Q: What does DFT-PBEsol give for chalcopyrite magnesium germanium diphosphide (external pressure of 1.5 GPa)?
A: The lowest optical-branch frequency at the BZ center (negative for an imaginary mode) is 95.43 cm⁻¹.

Task: estimate the PET-OMAD-S (machine-learned potential) result for C1 Ge3 Pb6 in R3m.
Answer: lowest optical-branch frequency at the BZ center (negative for an imaginary mode) 11.42 cm⁻¹

Q: What does SevenNet-0 (machine-learned potential) give for Sc2RuPd in P4/mmm?
A: The lowest optical-branch frequency at the BZ center (negative for an imaginary mode) is 49.20 cm⁻¹.

Q: What does DFT-PBEsol give for Ge2 Rh1 in Fm-3m?
A: The lowest optical-branch frequency at the BZ center (negative for an imaginary mode) is 167.8 cm⁻¹.

Q: What does rev-vdW-DF2 give for Al3 As1 Bi3 In1 in Amm2?
A: The lowest optical-branch frequency at the BZ center (negative for an imaginary mode) is 33.29 cm⁻¹.

Q: What does DFT-PBEsol give for Co2 Ga1 Hf1 in P4/mmm (under biaxial strain of +1.5% in the (001) plane)?
A: The lowest optical-branch frequency at the BZ center (negative for an imaginary mode) is 114.8 cm⁻¹.

Task: estimate the DFT-r2SCAN result for InGa3P2Sb2 in R3m (+3% shear strain between [11-20] and [1-100]).
Answer: lowest optical-branch frequency at the BZ center (negative for an imaginary mode) 31.64 cm⁻¹

Task: estimate the MACE-MPA-0+D3(BJ) (machine-learned potential) result for CsRbO8BrCl in R3m.
Answer: lowest optical-branch frequency at the BZ center (negative for an imaginary mode) 27.70 cm⁻¹